- CeEuNi2Sn4 (Amm2), Mössbauer signal from 151Eu nuclei: DFT-r2SCAN Eu isomer shift δ (vs. EuF3) -10.3 mm/s, eQV_zz(Eu) 6.57 mm/s, electric field gradient (EFG) V_zz at europium nuclei 5.23 ×10²¹ V/m², EFG asymmetry parameter η at the Eu site 0.29
- Cl3EuRb (Pnma), Mössbauer signal from 151Eu nuclei: r2SCAN+rVV10 Eu isomer shift δ (vs. EuF3) -13.7 mm/s, eQV_zz(Eu) 1.71 mm/s, electric field gradient (EFG) V_zz at europium nuclei 1.36 ×10²¹ V/m², EFG asymmetry parameter η at the Eu site 0.90
- europium phosphate (EuPO4) (P21/c), Mössbauer signal from 151Eu nuclei: DFT-r2SCAN Eu isomer shift δ (vs. EuF3) 0.4 mm/s